Computed values

crystal & symmetry & case & functional & cleavage energy Ecl [J m-2] \\
\hline
Sb4SSe2Te3 & Cm, No. 8 & atomically thin sheet, layer count 3 & r2SCAN+D3(BJ) & 0.31 \\
TiPtSe2Te2 & Pm, No. 6 & atomically thin sheet, layer number N = 1 & r2SCAN+D3(BJ) & 0.43 \\
lead dibromide (PbBr2) & Pnma, No. 62 & atomically thin sheet, layer count 2 & rev-vdW-DF2 & 0.16 \\
Hf2Se3S & Cm, No. 8 & atomically thin sheet, layer number N = 1 & PET-OMat-S+D3(BJ) (machine-learned potential) & 0.41 \\